Computed values

hexagonal La2O3 by HSE => elastic constant C33 138 GPa, elastic constant C44 62.8 GPa, elastic constant C66 44.1 GPa
Li2B4O7 (space group I41cd) by HSEsol => elastic constant C33 40.5 GPa, elastic constant C44 57.0 GPa, elastic constant C66 59.2 GPa [expt.: C33 53.9 GPa (single crystal), C44 57.3 GPa (tetragonal), C66 46.4 GPa (tetragonal)]
Fe5Tb3O12 (space group Ia-3d) by r²SCAN => elastic constant C33 272 GPa, elastic constant C44 75.0 GPa, elastic constant C66 75.0 GPa
211 MAX phase AlV2C by r2SCANh => elastic constant C33 353 GPa, elastic constant C44 161 GPa, elastic constant C66 134 GPa